Computed values

r2SCAN meta-GGA predicts that Zr5In3S (#193) has a zz component of the In electric-field-gradient tensor in its principal axis system of 7.94 ×10²¹ V/m², a η of the EFG at In of 0.47, an abs(CQ) for In of 148 MHz, a highest zero-field quadrupole resonance frequency of the In nuclei of 24.2 MHz, a zz component of the S electric-field-gradient tensor in its principal axis system of -3.12 ×10²¹ V/m² and a η of the EFG at S of 0.00.
r2SCAN meta-GGA gives Ti2Zn (#63) a zz component of the Zn electric-field-gradient tensor in its principal axis system of -0.91 ×10²¹ V/m², a η of the EFG at Zn of 0.51, an abs(CQ) for Zn of 2.68 MHz and a highest zero-field quadrupole resonance frequency of the Zn nuclei of 0.768 MHz.
r2SCAN meta-GGA gives Y4ZnAl3 (#44) a zz component of the Zn electric-field-gradient tensor in its principal axis system of 4.83 ×10²¹ V/m², a η of the EFG at Zn of 0.10, an abs(CQ) for Zn of 14.3 MHz and a highest zero-field quadrupole resonance frequency of the Zn nuclei of 4.27 MHz.
r2SCAN meta-GGA predicts that NaLiRhCl6 (#163) has a zz component of the Na electric-field-gradient tensor in its principal axis system of -0.17 ×10²¹ V/m², a η of the EFG at Na of 0.00, an abs(CQ) for Na of 0.439 MHz, a highest zero-field quadrupole resonance frequency of the Na nuclei of 0.220 MHz, a zz component of the Li electric-field-gradient tensor in its principal axis system of 0.02 ×10²¹ V/m² and a zz component of the Rh electric-field-gradient tensor in its principal axis system of 7.62 ×10²¹ V/m².
r2SCAN+U predicts that Na3Mn(BO3)(PO4) (#11) has a zz component of the Mn electric-field-gradient tensor in its principal axis system of 3.17 ×10²¹ V/m², a η of the EFG at Mn of 0.76, an abs(CQ) for Mn of 25.3 MHz, a highest zero-field quadrupole resonance frequency of the Mn nuclei of 6.95 MHz, a zz component of the B electric-field-gradient tensor in its principal axis system of 2.59 ×10²¹ V/m² and a η of the EFG at B of 0.40.
r2SCAN meta-GGA predicts that Y3P2Se (#164) has a zz component of the P electric-field-gradient tensor in its principal axis system of 0.51 ×10²¹ V/m², a η of the EFG at P of 0.00, a zz component of the Se electric-field-gradient tensor in its principal axis system of -0.06 ×10²¹ V/m² and a η of the EFG at Se of 0.00.
r2SCAN+rVV10 gives KSrCuBr4 (#11) a zz component of the K electric-field-gradient tensor in its principal axis system of -0.82 ×10²¹ V/m², a η of the EFG at K of 0.39, an abs(CQ) for K of 1.19 MHz, a highest zero-field quadrupole resonance frequency of the K nuclei of 0.611 MHz, a zz component of the Sr electric-field-gradient tensor in its principal axis system of 4.50 ×10²¹ V/m² and a η of the EFG at Sr of 0.60.
r2SCAN+rVV10 predicts that C9H23N3Si (P-1) has a zz component of the Si electric-field-gradient tensor in its principal axis system of 0.85 ×10²¹ V/m² and a η of the EFG at Si of 0.32.
r2SCAN meta-GGA predicts that Mg3Pd4Cu (R-3m) has a zz component of the Cu electric-field-gradient tensor in its principal axis system of -0.37 ×10²¹ V/m², a η of the EFG at Cu of 0.00, an abs(CQ) for Cu of 1.98 MHz and a highest zero-field quadrupole resonance frequency of the Cu nuclei of 0.990 MHz.
r2SCAN meta-GGA gives Hf3Zr4TiN8 (#166) a zz component of the Hf electric-field-gradient tensor in its principal axis system of 1.96 ×10²¹ V/m², a η of the EFG at Hf of 0.33, an abs(CQ) for Hf of 159 MHz, a highest zero-field quadrupole resonance frequency of the Hf nuclei of 33.8 MHz, a zz component of the Ti electric-field-gradient tensor in its principal axis system of 0.09 ×10²¹ V/m² and a η of the EFG at Ti of 0.00.
r2SCAN meta-GGA gives Sr4AgAu3 (#25) a zz component of the Ag electric-field-gradient tensor in its principal axis system of 6.17 ×10²¹ V/m² and a η of the EFG at Ag of 0.58.
r2SCAN+rVV10 predicts that FrCuThTe3 (Cmcm) has a zz component of the Fr electric-field-gradient tensor in its principal axis system of 10.1 ×10²¹ V/m², a η of the EFG at Fr of 0.96, a zz component of the Cu electric-field-gradient tensor in its principal axis system of -0.41 ×10²¹ V/m², a η of the EFG at Cu of 0.86, an abs(CQ) for Cu of 2.20 MHz and a highest zero-field quadrupole resonance frequency of the Cu nuclei of 1.22 MHz.
r2SCAN meta-GGA predicts that CaY2As2 (#127) has a zz component of the As electric-field-gradient tensor in its principal axis system of 1.01 ×10²¹ V/m², a η of the EFG at As of 0.69, an abs(CQ) for As of 7.59 MHz and a highest zero-field quadrupole resonance frequency of the As nuclei of 4.08 MHz.
r2SCAN+U gives Bi2NiMnO6 (#146) a zz component of the Ni electric-field-gradient tensor in its principal axis system of 0.08 ×10²¹ V/m², a η of the EFG at Ni of 0.00, an abs(CQ) for Ni of 0.312 MHz, a highest zero-field quadrupole resonance frequency of the Ni nuclei of 0.156 MHz, a zz component of the Mn electric-field-gradient tensor in its principal axis system of 0.40 ×10²¹ V/m² and a η of the EFG at Mn of 0.00.
r2SCAN+rVV10 predicts that Ba3SiO (C2/m) has a zz component of the Si electric-field-gradient tensor in its principal axis system of 2.61 ×10²¹ V/m², a η of the EFG at Si of 0.98, a zz component of the O electric-field-gradient tensor in its principal axis system of 1.02 ×10²¹ V/m², a η of the EFG at O of 0.42, an abs(CQ) for O of 0.631 MHz and a highest zero-field quadrupole resonance frequency of the O nuclei of 0.183 MHz.
r2SCAN meta-GGA predicts that Ti9NbZn2 (#123) has a zz component of the Nb electric-field-gradient tensor in its principal axis system of -5.60 ×10²¹ V/m², a η of the EFG at Nb of 0.00, an abs(CQ) for Nb of 43.3 MHz, a highest zero-field quadrupole resonance frequency of the Nb nuclei of 7.22 MHz, a zz component of the Zn electric-field-gradient tensor in its principal axis system of 0.90 ×10²¹ V/m² and a η of the EFG at Zn of 0.00.
r2SCAN meta-GGA predicts that Cu3O3F (#2) has a zz component of the F electric-field-gradient tensor in its principal axis system of -9.33 ×10²¹ V/m² and a η of the EFG at F of 0.65.
r2SCAN+rVV10 gives LiBiO2 (P4/nmm) a zz component of the Li electric-field-gradient tensor in its principal axis system of 0.063 ×10²¹ V/m², a η of the EFG at Li of 0.00, an abs(CQ) for Li of 0.061 MHz, a highest zero-field quadrupole resonance frequency of the Li nuclei of 0.031 MHz, a zz component of the Bi electric-field-gradient tensor in its principal axis system of -82.9 ×10²¹ V/m² and a η of the EFG at Bi of 0.00.
r2SCAN meta-GGA predicts that Ti4Zn2CN (P-3m1) has a zz component of the Zn electric-field-gradient tensor in its principal axis system of -10.4 ×10²¹ V/m², a η of the EFG at Zn of 0.00, an abs(CQ) for Zn of 30.6 MHz, a highest zero-field quadrupole resonance frequency of the Zn nuclei of 9.17 MHz, a zz component of the C electric-field-gradient tensor in its principal axis system of 0.22 ×10²¹ V/m² and a η of the EFG at C of 0.00.
r2SCAN+rVV10 gives K2GeI2Cl2 (I4/mmm) a zz component of the Cl electric-field-gradient tensor in its principal axis system of 12.5 ×10²¹ V/m², a η of the EFG at Cl of 0.21, an abs(CQ) for Cl of 24.7 MHz and a highest zero-field quadrupole resonance frequency of the Cl nuclei of 12.4 MHz.
r2SCAN meta-GGA predicts that Nb2MnRu3 (P63/mmc) has a zz component of the Nb electric-field-gradient tensor in its principal axis system of -0.96 ×10²¹ V/m², a η of the EFG at Nb of 0.09, an abs(CQ) for Nb of 7.45 MHz, a highest zero-field quadrupole resonance frequency of the Nb nuclei of 1.24 MHz, a zz component of the Mn electric-field-gradient tensor in its principal axis system of -3.19 ×10²¹ V/m² and a η of the EFG at Mn of 0.05.
r2SCAN+rVV10 gives CsNaPbS2 (#12) a zz component of the Cs electric-field-gradient tensor in its principal axis system of -6.86 ×10²¹ V/m², a η of the EFG at Cs of 0.30, an abs(CQ) for Cs of 0.569 MHz, a highest zero-field quadrupole resonance frequency of the Cs nuclei of 0.121 MHz, a zz component of the Na electric-field-gradient tensor in its principal axis system of 0.67 ×10²¹ V/m² and a η of the EFG at Na of 0.65.
r2SCAN+rVV10 gives Rb2LiGaBi2 (#72) a zz component of the Bi electric-field-gradient tensor in its principal axis system of -51.3 ×10²¹ V/m², a η of the EFG at Bi of 0.11, an abs(CQ) for Bi of 524 MHz and a highest zero-field quadrupole resonance frequency of the Bi nuclei of 87.2 MHz.
r2SCAN meta-GGA predicts that Y2NbIr4Ga3 (#115) has a zz component of the Y electric-field-gradient tensor in its principal axis system of 0.90 ×10²¹ V/m², a η of the EFG at Y of 0.47, a zz component of the Nb electric-field-gradient tensor in its principal axis system of 0.81 ×10²¹ V/m², a η of the EFG at Nb of 0.00, an abs(CQ) for Nb of 6.30 MHz and a highest zero-field quadrupole resonance frequency of the Nb nuclei of 1.05 MHz.
r2SCAN+rVV10 gives AlAsBr6 (#12) a zz component of the Al electric-field-gradient tensor in its principal axis system of -1.70 ×10²¹ V/m², a η of the EFG at Al of 0.22, an abs(CQ) for Al of 6.04 MHz, a highest zero-field quadrupole resonance frequency of the Al nuclei of 1.79 MHz, a zz component of the As electric-field-gradient tensor in its principal axis system of 17.2 ×10²¹ V/m² and a η of the EFG at As of 0.80.
r2SCAN meta-GGA predicts that Mg5Pd (#51) has a zz component of the Pd electric-field-gradient tensor in its principal axis system of -1.06 ×10²¹ V/m², a η of the EFG at Pd of 0.95, an abs(CQ) for Pd of 16.9 MHz and a highest zero-field quadrupole resonance frequency of the Pd nuclei of 4.52 MHz.
r2SCAN meta-GGA predicts that Li3BaFeN3 (R-3) has a zz component of the Li electric-field-gradient tensor in its principal axis system of 0.141 ×10²¹ V/m², a η of the EFG at Li of 0.88, an abs(CQ) for Li of 0.136 MHz, a highest zero-field quadrupole resonance frequency of the Li nuclei of 0.076 MHz, a zz component of the Ba electric-field-gradient tensor in its principal axis system of -15.0 ×10²¹ V/m² and a η of the EFG at Ba of 0.00.
r2SCAN+U predicts that CaCoO3 (#11) has a zz component of the Ca electric-field-gradient tensor in its principal axis system of 2.58 ×10²¹ V/m², a η of the EFG at Ca of 0.53, an abs(CQ) for Ca of 2.55 MHz, a highest zero-field quadrupole resonance frequency of the Ca nuclei of 0.530 MHz, a zz component of the Co electric-field-gradient tensor in its principal axis system of -13.2 ×10²¹ V/m² and a η of the EFG at Co of 0.20.
r2SCAN meta-GGA gives ScRh2Sb (#139) a zz component of the Sb electric-field-gradient tensor in its principal axis system of 3.00 ×10²¹ V/m², a η of the EFG at Sb of 0.00, an abs(CQ) for Sb of 39.4 MHz and a highest zero-field quadrupole resonance frequency of the Sb nuclei of 11.8 MHz.
r2SCAN+U gives Ba2Ac2Fe4O11 (#65) a zz component of the Ba electric-field-gradient tensor in its principal axis system of 6.69 ×10²¹ V/m², a η of the EFG at Ba of 0.87, an abs(CQ) for Ba of 38.2 MHz, a highest zero-field quadrupole resonance frequency of the Ba nuclei of 21.3 MHz, a zz component of the Ac electric-field-gradient tensor in its principal axis system of -13.5 ×10²¹ V/m² and a η of the EFG at Ac of 0.10.
r2SCAN meta-GGA predicts that Sc2Fe3Si (P63/mmc) has a zz component of the Si electric-field-gradient tensor in its principal axis system of -2.14 ×10²¹ V/m² and a η of the EFG at Si of 0.00.
r2SCAN+rVV10 gives RbAgRuBr6 (C2) a zz component of the Rb electric-field-gradient tensor in its principal axis system of -2.19 ×10²¹ V/m², a η of the EFG at Rb of 0.59, an abs(CQ) for Rb of 7.07 MHz, a highest zero-field quadrupole resonance frequency of the Rb nuclei of 3.73 MHz, a zz component of the Ag electric-field-gradient tensor in its principal axis system of -3.35 ×10²¹ V/m² and a η of the EFG at Ag of 0.03.